First-principles data

r²SCAN with HSE06 band edges predicts that a missing Cd atom (VCd) in Cu₂CdSnSe₂S₂ [Fmm2, orthorhombic] has an acceptor ionization energy (0/-) of 0.09 eV, an acceptor level (0/-) below Ec of 0.77 eV, a double acceptor level (-/2-) above Ev of 0.20 eV and a double acceptor level (-/2-) below Ec of 0.66 eV.
r2SCAN predicts that La4AlSn3 [Pmm2] has a resistivity–mean free path product along the worst axis of 237 ×10⁻¹⁶ Ω m².